Computed values

Q: What does r2SCAN give for monoclinic CuAgP4 in P21/c?
A: The unit cell volume (24 atoms) is 416.4 Å³ and the volume per atom is 17.35 Å³.

Task: estimate the r2SCAN result for Sm3Er2Pt2Pb in I-42m.
Answer: unit cell volume 846.4 Å³ and number of formula units Z 4

Task: estimate the MACE-MPA-0 (machine-learned potential) result for orthorhombic Ni5CuSb2 in Amm2.
Answer: unit cell volume 210.8 Å³ and number of formula units Z 2

Task: estimate the PBEsol result for Sn3C3Si2 in P3m1.
Answer: unit cell volume 132.2 Å³ and number of formula units Z 1

Task: estimate the PBEsol result for beta-tin nitride.
Answer: unit cell volume 232.1 Å³ and number of formula units Z 2

Task: estimate the HSE06 result for hexagonal Ca2Zn2GeSn in P-6m2.
Answer: unit cell volume 142.8 Å³ and number of atoms in the cell 6

Task: estimate the r2SCAN result for monoclinic SnGeO4 in P21/c.
Answer: unit cell volume 128.1 Å³ and number of atoms in the cell 12

Task: estimate the HSE06 result for MoSe3 in Im-3.
Answer: unit cell volume 679.9 Å³ and number of atoms in the cell 32

Task: estimate the PBE result for La2CuS4 in I4/mmm.
Answer: unit cell volume (Z = 2) 310.1 Å³

Q: What does HSE06 give for orthorhombic Co2TaSi2 in Fmmm?
A: The unit cell volume is 246.2 Å³ and the number of atoms in the cell is 20.

Q: What does LDA give for Pb3Ta3C4Ge2 in P3m1?
A: The unit cell volume is 224.6 Å³ and the number of atoms in the cell is 12.

Task: estimate the r2SCAN result for orthorhombic CrRu6Ga4Al in Immm.
Answer: unit cell volume 322.6 Å³ and number of atoms in the cell 24